{"compound": "UNiCsTe3", "space_group": "Cmcm", "method": "r²SCAN+rVV10", "electrons per atom (filled shells, Cs 5p)": 6.0, "band centre from the Fermi level (filled shells, Cs 5p) [eV]": -9.03, "electrons per atom (filled shells, Ni 3d)": 8.8, "band centre from the Fermi level (filled shells, Ni 3d) [eV]": -1.61, "electrons per atom (filled shells, U 6d)": 2.6, "electrons per atom (filled shells, U 5f)": 3.0}
{"compound": "C24H22N2O22V2", "space_group": "P-1", "method": "r²SCAN+rVV10", "electrons per atom (filled shells, C 2p)": 2.2, "band centre from the valence band top (filled shells, C 2p) [eV]": -6.30, "electrons per atom (filled shells, O 2p)": 4.7, "band centre from the valence band top (filled shells, O 2p) [eV]": -5.12}
{"compound": "Cu2Ca2Ge", "space_group": "C2/c", "method": "r²SCAN", "electrons per atom (filled shells, Cu 3d)": 9.8, "band centre from the Fermi level (filled shells, Cu 3d) [eV]": -3.32, "electrons per atom (filled shells, Ge 4s)": 1.7, "band centre from the Fermi level (filled shells, Ge 4s) [eV]": -8.69, "electrons per atom (filled shells, Ge 4p)": 4.1, "band centre from the Fermi level (filled shells, Ge 4p) [eV]": -2.63}
{"compound": "Cu2Mg2Sr", "space_group": "I4/mmm", "method": "r²SCAN", "electrons per atom (filled shells, Cu 3d)": 9.9, "band centre from the Fermi level (filled shells, Cu 3d) [eV]": -3.00}
{"compound": "GaAu3Ba2Sb4", "space_group": "P-4m2", "method": "r²SCAN+rVV10", "electrons per atom (filled shells, Ga 4p)": 2.1, "electrons per atom (filled shells, Sb 5s)": 1.7, "band centre from the Fermi level (filled shells, Sb 5s) [eV]": -9.62, "electrons per atom (filled shells, Sb 5p)": 3.8, "band centre from the Fermi level (filled shells, Sb 5p) [eV]": -3.35}
{"compound": "Tl2RbF8", "space_group": "C2/m", "method": "r²SCAN", "electrons per atom (filled shells, F 2p)": 5.5, "band centre from the valence band top (filled shells, F 2p) [eV]": -1.32}
{"compound": "Sn2MgScBa", "space_group": "I-4m2", "method": "r²SCAN", "electrons per atom (filled shells, Sn 5p)": 3.8, "band centre from the Fermi level (filled shells, Sn 5p) [eV]": -1.95}
{"compound": "In4PdTi5", "space_group": "P4/mmm", "method": "r²SCAN", "electrons per atom (filled shells, In 5p)": 2.5, "band centre from the Fermi level (filled shells, In 5p) [eV]": -3.17}